r²SCAN predicts that wurtsalt ZnZrN2 (space group P3m1, trigonal) has a largest coupling of a longitudinal thickness vibration of 3.7 %, a largest longitudinal piezoelectric strain coefficient of 12.0 pC/N, a largest longitudinal piezoelectric stress coefficient of 2.29 C/m², a largest transverse coefficient e31,f of a clamped film of 2.73 C/m², a largest longitudinal piezoelectric voltage coefficient of 30.1 mV m/N and a largest harvesting figure e31,f²/ε of 17.7 GPa.